According to r2SCAN+rVV10, La2NTe (P4/nmm) has a shear modulus of 29.0 GPa, a Young's modulus of 75.7 GPa, a Poisson ratio of 0.30, a density of 6.61 g/cm³, a hydrostatic bulk modulus of 63.8 GPa and a universal anisotropy index of 2.2.